DFT results

crystal & space group & system & method & result \\
\hline
Cd4Zn2SeS3Te2 & C2 & - & hybrid DFT (HSE06) & minimum first-shell distance around Se 2.514 Å; d$_{max}$ from Se to its first coordination shell 2.652 Å \\
Sn13Te10S3 & R3 & temperature: 300, bands: hse06, carriers: holes, doping: 19 & perturbation theory (r²SCAN) & ion-clamped dielectric constant passed to AMSET 34.5 \\